Calculated properties

Within SevenNet-0 (machine-learned potential), tetragonal Pt1 Te1 (space group P4₂/mmc) (remark: doubtful: it relaxed to a cell whose proportions differ from the given one's by over 8%) is found to have a cell volume (Z = 2) of 106.4 Å³.

Within r2SCAN meta-GGA, monoclinic Pd2 Pt4 Si1 Y2 (space group C2/m) is found to have a cell volume of 316.5 Å³ and a number of atoms in the cell of 18.

Within r2SCAN meta-GGA, monoclinic Al2 Se4 Zn1 (space group C2/m) is found to have a cell volume (14 atoms) of 299.0 Å³ and a volume per atom of 21.36 Å³.

Within HSE06+D3, monoclinic Cl3 F3 Ge1 Si1 (space group C2/m) is found to have a cell volume of 803.0 Å³, a number of formula units Z of 4 and a volume per atom of 25.09 Å³.

Within r²SCAN+rVV10, Co2Zn3Sb4 (space group C2/m) is found to have a cell volume of 727.9 Å³, a number of atoms in the cell of 36 and a volume per atom of 20.22 Å³.

Within r2SCAN meta-GGA, Sr2ZrNbO6 (space group P4/mmm) is found to have a cell volume of 137.4 Å³ and a number of atoms in the cell of 10.

PdAuSn8 (space group C222) was studied in revPBE, where its cell volume equals 529.5 Å³ and its number of atoms in the cell equals 20.

Rh2S3 (space group Pbcn) was studied in PBE0, where its cell volume (Z = 4) equals 309.4 Å³ and its volume per atom equals 15.47 Å³.